Task: estimate the LAK result for W2Ru2CuAl3 (P4mm).
Answer: volume of the unit cell 119.3 Å³ and number of formula units Z 1

Task: estimate the r2SCAN-L result for CuSnSb (P3m1).
Answer: unit cell volume 72.70 Å³ and number of formula units Z 1

Q: What does SevenNet-0 (machine-learned potential) give for ScNbO4 (C2/c)?
A: The unit-cell volume (24 atoms) is 274.8 Å³.

Q: What does PBEsol give for Ca5Cd4Al (P4/mmm)?
A: The unit cell volume (10 atoms) is 263.9 Å³.

Q: What does WC give for CaCu5 (P6/mmm)?
A: The conventional cell volume is 88.06 Å³ and the number of atoms in the cell is 6.

Q: What does HSE06+D3 give for CuBr (Cmme)?
A: The unit cell volume (Z = 4) is 191.7 Å³.

Task: estimate the PBEsol result for In4Ga2P3As3 (Cm).
Answer: cell volume V (24 atoms) 597.2 Å³ and volume per atom 24.88 Å³

Task: estimate the SevenNet-l3i5 (machine-learned potential) result for NaAcPb2S4 (I-4m2).
Answer: cell volume 431.9 Å³, number of atoms in the cell 16 and volume per atom 27.00 Å³

Q: What does r2SCAN+rVV10 give for KSm2Sb3Se8 (Pnma)?
A: The unit cell volume is 1519 Å³ and the number of atoms in the cell is 56.

Task: estimate the r²SCAN result for NaCoNiAs2 (I-4m2).
Answer: unit cell volume 161.8 Å³ and number of atoms in the cell 10

Task: estimate the r2SCAN+U result for β-Sr2CrO4.
Answer: unit-cell volume (56 atoms) 823.8 Å³ and volume per atom 14.71 Å³

Task: estimate the PBEsol result for TaWAs2 (Imm2).
Answer: cell volume V (16 atoms) 262.8 Å³ and volume per atom 16.43 Å³

Q: What does SCAN give for LiCaMg2 (P4/mmm)?
A: The cell volume V is 102.9 Å³, the number of atoms in the cell is 4 and the volume per atom is 25.71 Å³.

Task: estimate the r²SCAN result for Ag2CuAsS4 (I-4).
Answer: unit cell volume 335.6 Å³, number of formula units Z 2 and volume per atom 20.98 Å³

Task: estimate the PET-OMAD-S+D3(BJ) (machine-learned potential) result for SiPBr (Ima2).
Answer: cell volume V 288.9 Å³ and number of formula units Z 4

Task: estimate the PBEsol result for FeBi2F8 (C2/m).
Answer: unit cell volume (Z = 2) 317.4 Å³

Q: What does r2SCAN+U give for FeZrF6 (P-1)?
A: The volume of the unit cell is 124.2 Å³ and the number of atoms in the cell is 8.

Q: What does HSE06+D3 give for RbPS2 (Imma)?
A: The unit cell volume (Z = 4) is 429.9 Å³.

Task: estimate the r2SCAN+D3(BJ) result for BiSbSSe2 (Pm).
Answer: volume of the unit cell 271.1 Å³ and number of formula units Z 2

Q: What does PBE give for TiV4Zn3 (Ibam)?
A: The conventional cell volume (32 atoms) is 457.3 Å³.

Q: What does r²SCAN give for LaPdAgZn (R3m)?
A: The cell volume V (hexagonal axes, Z = 3) is 259.4 Å³.

Task: estimate the PBEsol result for CsPdO6I (P312).
Answer: unit-cell volume (Z = 1) 156.2 Å³

Q: What does r²SCAN give for K3MnCrO8 (R3m)?
A: The volume of the conventional unit cell (hexagonal axes) is 606.8 Å³, the number of formula units Z is 3 and the volume per atom is 15.56 Å³.

Task: estimate the PBEsol result for β-Y2Si2O7.
Answer: unit-cell volume 284.9 Å³ and number of formula units Z 2